Compound & Space group & Theory & ρ$_0$ × λ (∥ c) [10⁻¹⁶ Ω m²] \\
\hline
NiMgGe & P4/nmm & r²SCAN & 11.53 \\
V3Cu2 & I4/mmm & r²SCAN & 18.33 \\